{"compound": "FeNi6Cu", "space_group": "Fm-3m", "method": "r2SCAN", "volume of the conventional unit cell [Å³]": 344.6, "number of atoms in the cell": 32}
{"compound": "CTi2V", "space_group": "#194", "method": "r²SCAN+D3(BJ)", "unit cell volume (8 atoms) [Å³]": 104.2}
{"compound": "Al2Ga2Hf3Sc", "space_group": "#12", "method": "PBE", "unit-cell volume [Å³]": 300.6, "number of atoms in the cell": 16, "volume per atom [Å³]": 18.79}
{"compound": "Hg3S6Te2Zn5", "space_group": "#156", "method": "Stillinger-Weber (force field)", "unit-cell volume [Å³]": 382.3, "number of formula units Z": 1}